DFT results

## Cu4NaSb2 (space group R-3m)
r²SCAN+rVV10 results
M_tot: 0.00 μB per formula unit

## CuLaMnSi2 (space group I-4m2)
DFT (r2SCAN) results
total magnetic moment: 3.92 μB per formula unit

## MnO6Pb2W (space group P21/c)
hybrid DFT (HSE06) results
remark: not the ground state
magnetic moment: 5.0 μB/formula unit

## Co2Ni3PdRu2 (space group Pmm2)
LDA (VWN) results
remark: another spin order may be lower
magnetic moment: 3.88 μB/formula unit

## NaBaPO4 (space group P3m1)
DFT (r2SCAN) results
total magnetic moment per formula unit: 0.00 μB

## LiMnO4Ti (space group P4322)
r²SCAN+U results
magnetic moment: 0.00 μB/formula unit

## Cs2Te (space group I41/amd)
DFT-PBE results
net moment per formula unit: 0.00 μB

## BeCl4Li2 (space group Fd-3m)
DFT (r2SCAN) results
total magnetic moment per formula unit: 0.00 μB

## CrNiTe2 (space group Imm2)
DFT-PBEsol results
remark: another spin order may be lower
total spin moment per formula unit: 3.17 μB

## CeIrCu (space group Pnma)
DFT (r2SCAN) results
total magnetic moment: 0.00 μB/formula unit

## β-I2Zr
rev-vdW-DF2 results
net magnetic moment: 0.00 μB per formula unit

## AlGa3Ir2Mn4Pt2Rh4 (space group Fmm2)
DFT (r2SCAN) results
remark: another spin order may be lower
magnetic moment: 18.35 μB/formula unit

## InIrO (space group P21/c)
DFT (r2SCAN) results
total magnetic moment: 0.00 μB/formula unit

## Co3GeNi3Si5 (space group Pmm2)
DFT-PBEsol results
remark: another spin order may be lower
magnetic moment per formula unit: 1.26 μB

## wolframite NiO4W
HSE06+D3 results
remark: D3 may have made this false; in its own antiferromagnetic order
net magnetic moment: 0.00 μB per formula unit

## F6GeK2Mn (space group R-3)
DFT (r2SCAN) results
remark: other calculations of this phase find no net moment
net magnetic moment: 5.0 μB/formula unit

## Al6BIn17O36 (space group P1)
DFT (r2SCAN) results
total magnetic moment: 0.00 μB/formula unit

## BeLiP3Rh6 (space group P-6m2)
DFT (r2SCAN) results
total spin moment: 0.00 μB per formula unit

## beta-CeOPZn
PBEsol+SOC results
remark: other calculations of this phase find no net moment
total spin moment: 0.96 μB per formula unit

## BiMn2PO6 (space group R3m)
DFT-PBE results
remark: another spin order may be lower
total spin moment: 8.0 μB per formula unit

## CoHg11Mg4S16 (space group I-42m)
r²SCAN+rVV10 results
total spin moment: 0.00 μB per formula unit

## Gd2N (space group R-3m)
hybrid DFT (HSE06) results
remark: another spin order may be lower
total spin moment: 15.23 μB per formula unit

## Mn2IrPd2Be (space group Pm)
DFT (r2SCAN) results
magnetic moment per formula unit: 0.23 μB

## Cs2Po2Pt (space group Immm)
r²SCAN+rVV10 results
net magnetic moment: 0.00 μB per formula unit

## Si4BC5 (space group I-4)
DFT (r2SCAN) results
M_tot: 0.00 μB per formula unit

## NaAlI4 (space group Pnna)
DFT (r2SCAN) results
magnetic moment per formula unit: 0.00 μB

## BrIPd (space group Pc)
r²SCAN+rVV10 results
M_tot: 0.00 μB per formula unit

## B2KO6Ta (space group Pmc21)
DFT-PBEsol results
total magnetic moment per formula unit: 0.00 μB

## Am4AsP3 (space group Pm-3m)
DFT-PBEsol results
remark: another spin order may be lower
magnetic moment: 24.00 μB/formula unit

## AlF6Rb3 (space group Fm-3m)
DFT (r2SCAN) results
magnetic moment: 0.00 μB/formula unit

## Cl4CsKTl2 (space group I4mm)
r²SCAN+rVV10 results
total spin moment: 0.00 μB/formula unit

## La3MgS4 (space group Pm-3m)
r²SCAN+rVV10 results
magnetic moment: 0.00 μB per formula unit